{"formula": "As5P3", "sg": "P1, triclinic", "case": "P1 ordering, 58% unlike pairs", "xc": "Hartree-Fock", "remark": "doubtful: it includes the strain energy of another functional's geometry", "energy difference ΔE with respect to the P1 arrangement having 75% dissimilar-atom pairs [meV atom⁻¹]": -6.624}